* ScSiZn11 (C2/m, monoclinic): r2SCAN N(E_F) 0.23 per eV per atom
* C54 Ge2Ti: WC average DOS within approximately ±0.2 eV of the Fermi level 0.368 states/eV per atom